DFT results

crystal  space group  functional  formation energy [eV per atom]
rhombohedral PbAs$_2$S$_4$  No. 166  rVV10  -0.30
tetragonal Mo$_2$Ge  No. 139  PBEsol  -0.06